DFT results

MgTi2FeIr2Al2 (P-4m2)
functional: r2SCAN meta-GGA
energy above the convex hull: 51 meV/atom
cohesive energy of the solid: 5.36 eV per atom
N(E_F): 0.48 per eV per atom
unenhanced Sommerfeld coefficient γ: 9.04 mJ/(mol K²)
theoretical density: 8.86 g cm⁻³
ΔE_f with SOC: -0.707 eV per atom

orthorhombic intermetallic W2RuPt (Pmmm)
functional: PBEsol+DMFT
coefficient of the T-linear term in the electronic heat capacity: 5.072 mJ/(mol K²)

L12 Ir3V
functional: DFT (PBEsol)
mean coefficient of linear thermal expansion at room temperature: 6.554 10⁻⁶/K
heat-capacity-weighted average of the mode Grüneisen parameters at room temperature: 2.409
C_p(300 K): 97.36 J/(mol K)
entropy at 298.15 K: 130.40 J/(mol K)

tetragonal intermetallic HfTiAg (I4mm)
functional: PBEsol+DMFT
coefficient of the T-linear term in the electronic heat capacity: 3.675 mJ/(mol K²)

monoclinic Mn2TiSe4 (manganese titanium selenide) (Cm)
functional: r2SCAN meta-GGA
energy above the convex hull: 47 meV/atom
cohesive energy of the solid: 4.08 eV per atom
N(E_F): 0.10 per eV per atom
unenhanced Sommerfeld coefficient γ: 1.68 mJ/(mol K²)
theoretical density: 5.33 g cm⁻³

rhombohedral Sr2CaPt7Si2 (strontium calcium platinum silicide) (R-3m)
functional: r2SCAN meta-GGA
energy above the convex hull: 10 meV/atom
cohesive energy of the solid: 5.56 eV per atom
N(E_F): 0.33 per eV per atom
unenhanced Sommerfeld coefficient γ: 9.4 mJ/(mol K²)
theoretical density: 12.12 g cm⁻³
ΔE_f with SOC: -0.965 eV per atom

cubic MgY3O (magnesium yttrium oxide) (Pm-3m)
functional: r2SCAN meta-GGA
wavenumber of the lowest-lying optical phonon at the Brillouin zone centre (negative if imaginary): 131.9 cm-1
mean coefficient of linear thermal expansion at room temperature: 10.75 10⁻⁶/K
heat-capacity-weighted average of the mode Grüneisen parameters at room temperature: 1.392
C_p(300 K): 118.95 J/(mol K)
entropy at 298.15 K: 158.75 J/(mol K)

orthorhombic SrRu2C2 (strontium ruthenium carbide) (Fddd)
functional: r2SCAN meta-GGA
energy above the convex hull: 18 meV/atom
cohesive energy of the solid: 5.99 eV per atom
N(E_F): 0.18 per eV per atom
unenhanced Sommerfeld coefficient γ: 2.05 mJ/(mol K²)
theoretical density: 7.42 g cm⁻³

orthorhombic SrBi3CuS6 (strontium bismuth copper sulfide) (Pmc2_1)
functional: r2SCAN meta-GGA
phonon entropy at 50 K: 68 J/(mol K)
phonon entropy at 100 K: 166 J/(mol K)
phonon entropy at 200 K: 317 J/(mol K)
phonon entropy at 298 K: 417 J/(mol K)
phonon entropy at 600 K: 603 J/(mol K)
phonon entropy at 1000 K: 742 J/(mol K)

triclinic RuAgO4 (ruthenium silver oxide) (P-1)
functional: PBEsol+DMFT
coefficient of the T-linear term in the electronic heat capacity: 10.248 mJ/(mol K²)

orthorhombic intermetallic Ca3Zn4Ga4 (Immm)
functional: r2SCAN meta-GGA
energy above the convex hull: 29 meV/atom
cohesive energy of the solid: 2.56 eV per atom
N(E_F): 0.40 per eV per atom
unenhanced Sommerfeld coefficient γ: 10.4 mJ/(mol K²)
theoretical density: 4.88 g cm⁻³

tetragonal intermetallic ZrNbAg (P4/nmm)
functional: r2SCAN, harmonic
r2SCAN ratio of the top to the bottom of the first phonon gap (1 if gapless): 1
DFT-r2SCAN zero point energy: 25.9 meV/atom
entropy of lattice vibrations at 298 K at the r2SCAN level: 110.4 J/(mol K)